(AsH3)(H2S)7(As4S4)4 (space group P1, No. 1) by r2SCAN+rVV10 → volume of the conventional unit cell (Z = 1) 1194 Å³
rock-salt ZnS (space group Fm-3m) by PET-OMAD-S (machine-learned potential) → volume of the conventional unit cell 126.3 Å³, number of formula units Z 4, volume per atom 15.79 Å³
CaAg3Si2 (space group P6/mmm, No. 191) by PBEsol → volume of the conventional unit cell (6 atoms) 112.2 Å³
K2NaNbO8 (space group I-42m, No. 121) by PBEsol → volume of the conventional unit cell (Z = 2) 334.3 Å³
U2Se3S (space group C2/m) by r2SCAN+rVV10 → volume of the conventional unit cell 666.5 Å³, number of formula units Z 4
Nb5Rh (space group P2/m, No. 10) by r2SCAN+SOC → volume of the conventional unit cell (6 atoms) 103.1 Å³
PdCu2AuSn2 (space group I4mm, No. 107) by PBEsol → volume of the conventional unit cell (Z = 2) 203.9 Å³, volume per atom 16.99 Å³
Zr3In (space group Pm-3n) by MS-PBEl → volume of the conventional unit cell (8 atoms) 179.1 Å³